First-principles data

Within EAM (force field), Pd5Pt (P4/mmm) (on the lattice of Pd5Ni) is found to have a minimum optical phonon frequency ω_min at the Γ point (imaginary modes negative) of 70.48 cm⁻¹.

NiMgO3 (R-3, #148) was studied in r²SCAN+U, where its Mg phonon band center equals 335 cm⁻¹, its Ni phonon band center equals 370 cm⁻¹ and its O phonon band center equals 499 cm⁻¹.

Al2Cu2PtIrZr2 (P-4m2, #115) was studied in r²SCAN, where its calculated bandgap equals 0.00 eV.

Ga3Ba2Si2 (C2/m, #12) was studied in r²SCAN, where its mean atoms-in-molecules (AIM) charge on Ba equals 1.19 e, its mean atoms-in-molecules (AIM) charge on Ga equals -0.33 e and its mean atoms-in-molecules (AIM) charge on Si equals -0.70 e.

Within r²SCAN shifted to the HSE06 gap + SOC, Ir2Ra3H12 (P-3m1, #164) is found to have a direct absorption onset at α = 1 μm⁻¹ of 4.27 eV, a calculated absorption threshold measured from the band-gap energy of 0.21 eV, a direct absorption onset at α = 10 μm⁻¹ of 5.05 eV, an optical absorption coefficient for vertical transitions at a wavelength of 589 nm of 0.00 per μm and an ideal solar cell efficiency η (thickness L = 0.5 μm, direct absorption) of 0.0 %.

Within Meep, on r²SCAN, Ru3CoCa2Si4 (P-4m2, #115) is found to have a polarization extinction ratio (PER) of the wire grid at 365 nm of 23.2 dB and a transmission of the wire grid at 365 nm of 65 %.

Within GGA-PBEsol, CaAlAsO (P63mc) is found to have an average volume per atom of 18.3 Å³ per atom.

Within r²SCAN, SnZnCu2STe3 (Cm, #8) is found to have an average volume per atom of 26.2 Å³ per atom.

Within r²SCAN, GeV4Se4S4 (F-43m, #216) is found to have a net magnetization of 0.33 T and a spin polarization at the Fermi level of 69 %.

YbB2H8 (P42/m, #84) was studied in r²SCAN shifted to the HSE06 gap + SOC, where its direct absorption onset at α = 1 μm⁻¹ equals 2.91 eV, its calculated absorption threshold measured from the band-gap energy equals 0.05 eV, its direct absorption onset at α = 10 μm⁻¹ equals 3.10 eV, its optical absorption coefficient for vertical transitions at a wavelength of 589 nm equals 0.00 per μm and its ideal solar cell efficiency η (thickness L = 0.5 μm, direct absorption) equals 5.6 %.

Within LDA (VWN), Sb2O3 (P21/m) is found to have a calculated lowest direct band-gap energy E_dir of 2.936 eV. Experiment gives Sb2O3 (orthorhombic, Pccn) an optical gap of 3.3 eV.

Within GGA-PBEsol, the neutral point defect v_In in In3CuPd2La3 (P31m, #157) (27-atom cell, from the pure elements) is found to have a formation energy of 1.95 eV.